First-principles data

1. Cd2ZnTe3 (P3m1): PBEsol lowest zone-center optical phonon frequency (negative if imaginary) 26.85 cm^-1
2. lithium aluminum nitride (Li3AlN2) (Ia-3): r2SCAN (remark: without LO-TO splitting) highest-frequency Γ mode without LO–TO splitting 838 cm^-1
3. Ba3Pt intermetallic (Cmmm), (130) surface: r2SCAN (remark: perhaps lowered by a distortion) surface formation energy 0.31 J/m^2
4. lithium magnesium tungsten oxide (Li2Mg2W2O9) (P3c1), elements: metals: r2SCAN E_form of the lowest-energy stoichiometric antisite pair -0.20 eV
5. tantalum arsenide (TaAs2) (C2/m), (40-1) surface: r2SCAN+rVV10 surface formation energy 1.69 J/m^2
6. monoclinic O2Zr (P21/c), N_{O}: HSE06 metastable charge-state transition level (+/0) referenced to the VBM 1.98 eV, metastable charge-state transition level (+/0) under the CBM 3.22 eV, metastable charge-state transition level (0/-) referenced to the VBM 1.52 eV, metastable charge-state transition level (0/-) under the CBM 3.69 eV
7. IrLaOP (P4/nmm): r2SCAN calculated bandgap energy 0.00 eV
8. ordered AlSb0.5As0.5 (I-42d): HSE06 with spin-orbit coupling Eg,dir − Eg (HSE06+SOC) 0.00 eV, HSE06 band gap reduction due to spin-orbit coupling 0.15 eV
9. V2Os2Al intermetallic (I4/mmm): r2SCAN unscreened Drude plasma energy 4.00 eV, minimum unscreened ħω_p over polarizations 2.15 eV, solar absorptance at zero transmittance 46 %, fraction of daylight transmitted by a 10-nm-thick film 11 %, hyperbolic bandwidth 0.23 eV, average imaginary part of the interband relative permittivity (800–2500 nm) 13
10. Zr3Rh (I-42m): r2SCAN V/N 20.6 Å^3/atom
11. ordered Sr0.2Ca0.8Pd (P4/mmm): r2SCAN plasma frequency 3.63 eV, vF,rms 5.84 ×10⁵ m/s, ρλ 24.0 ×10⁻¹⁶ Ω m², lowest plasma frequency ωp 3.35 eV, maximum Drude plasma frequency 4.14 eV, ρ × λ (best axis) 23.3 ×10⁻¹⁶ Ω m²
12. YWN3 (C2/m): MS-PBEl (remark: doubtful: it includes the strain energy of another functional's geometry) enthalpy of formation -0.84 eV atom⁻¹
13. copper indium telluride (CuInTe2) (I-42d): r2SCAN lattice parameter along the a axis 6.233 Å, unit cell dimension c 12.49 Å, ρ 5.937 g/cm^3, mean nearest-neighbour distance 2.645 Å [experiment: a = 6.179, c = 12.365 Å (chalcopyrite, 298 K), density 6.1 g/cm³ (chalcopyrite)]
14. Ca4Au3Al (Pmm2): r2SCAN C44 23.3 GPa, C55 17.4 GPa, C66 28.6 GPa
15. α-Al2O3 (R-3c), V_{Al}: HSE06 (remark: v_Al(+2) can rearrange into a lower defect; the host may rearrange around v_Al(+2); v_Al can rearrange into a lower defect) total spin moment for q = +2 3 Bohr magnetons
16. SrGeTeO6(0001) (P312)/tungsten diselenide (0001) (P63/mmc) heterojunction: r2SCAN+rVV10 with HSE06 band edges valence band offset Ev(SrGeTeO6) − Ev(WSe2) -0.162 eV, conduction band offset Ec(SrGeTeO6) − Ec(WSe2) 3.67 eV
17. alpha-quartz SiO2 (P3221), Mg on Si's site next to Sn on Si's site: HSE06 (remark: the host may rearrange around Mg_Si–Sn_Si(+2); the host may rearrange around Mg_Si(+1); a lower state of Mg_Si(+1) may be missing) pairing energy for Fermi energy at the valence band edge (positive means attraction) 0.71 eV
18. mangangordonite (MnAl2(PO4)2(OH)2·8H2O): HSE06 calculated smallest direct gap 5.32 eV
19. R-3 Te4O9(0001) on C2/m Ga4GeO8(20-1): r2SCAN+rVV10 ideal work of separation 0.253 J/m^2, minimum interfacial distance 2.73 Å, dipole-induced potential shift at the interface 0.236 eV
20. Sc13Al2 intermetallic (P-1): r2SCAN N(EF) 0.98 per eV per atom
21. sodium tantalum chloride (NaTaCl6) (P21/c): r2SCAN+rVV10 E above hull 0.0 meV/atom, cohesive energy (E_coh) 3.96 eV atom⁻¹, ρ 3.44 g/cm^3, formation energy with SOC -1.791 eV atom⁻¹ [experiment: NaTaCl6 (phase not stated): formation enthalpy -1288.6 kJ/mol (single crystal, 298 K)]
22. strontium tin telluride (SrSnTe2) (P4/mmm), 119Sn Mössbauer spectrum: r2SCAN+rVV10 isomeric shift of Sn referred to CaSnO3 or SnO2 3.61 mm/s, Mössbauer quadrupole splitting of tin -0.09 mm/s, electric field gradient Vzz at Sn 1.12 ×10²¹ V/m², (Vxx − Vyy)/Vzz at the Sn site 0.00
23. AsSe6Sn4 (Cc): r2SCAN+rVV10 resistivity–mean free path product along the worst axis 190 ×10⁻¹⁶ Ω m²
24. TaNb2Mo5 intermetallic (I4/mmm), under biaxial strain of -1.5% in the (001) plane: PBEsol lowest zone-center optical phonon frequency (negative if imaginary) 136.1 cm^-1
25. MAX-phase CGaTi2(11-20), 4.6 Å thick layer: PBEsol surface formation energy 2.61 J/m^2
26. GeK2MgTe4 (I-42m): PBEsol hole conductivity effective mass (directional harmonic mean) 0.596 m_e, G_Hill 10.72 GPa, VRH Young's modulus 27.20 GPa, elastic stiffness coefficient c11 32.80 GPa, elastic stiffness coefficient c12 12.19 GPa
27. cerium manganese germanide (CeMn2Ge2) (I4/mmm): r2SCAN N(EF) 0.43 per eV per atom
28. BCsF4 (Pnma), K_{Cs}, at the defect's most favorable μ limit: r2SCAN with HSE06 band edges formation energy E_f of the defect with charge 0 for a Fermi level at the top of the valence band 0.22 eV, formation energy E_f of the defect with charge -1 for a Fermi level at the top of the valence band 10.88 eV
29. a-Al0.71Si0.22Hf0.07O0.84N0.537: r2SCAN with HSE06's shift (remark: a learned potential made the glass) calculated band gap energy by the Tauc method 4.548 eV, n(633 nm) 1.875
30. rhodium copper antimonide (Rh4Cu3Sb) (I4/mmm): r2SCAN imaginary part of the dielectric constant due to interband transitions at 3 eV 14, imaginary part of the dielectric constant due to interband transitions at 5 eV 5.6
31. SrMg2In6 (Immm): r2SCAN mean Sr Bader volume 22.4 Å^3, mean Mg Bader volume 8.3 Å^3, mean In Bader volume 34.8 Å^3
32. Pb2CdOsO6 (P21/c): r2SCAN Fermi-level DOS projected onto Pb 6s orbitals (per eV per Pb atom) 0.056, Fermi-level DOS projected onto Pb 6p orbitals (per eV per Pb atom) 0.038, Fermi-level DOS projected onto Cd 4d orbitals (per eV per Cd atom) 0.006, Fermi-level DOS projected onto Os 5d orbitals (per eV per Os atom) 0.69, Fermi-level DOS projected onto O 2p orbitals (per eV per O atom) 0.16